MnO(OH) (space group Pnma), at 300 K by r2SCAN+U → lattice thermal conductivity 23 W/m·K, k_L (no isotope scattering) 23 W/m·K, κ_L at 100 nm grain size 14 W/m·K, lattice thermal diffusivity 8.1 mm²/s, isochoric volumetric heat capacity 2.81 MJ/(m³ K), heat-capacity-weighted anharmonic phonon linewidth as a percentage of frequency 1.4
CaLuO(BO3) (space group Pnma), at 300 K by r2SCAN meta-GGA → κ_ph ∥ a 1.7 W/m·K, lattice thermal conductivity along the b axis 4.3 W/m·K, lattice thermal conductivity along the c axis 2.7 W/m·K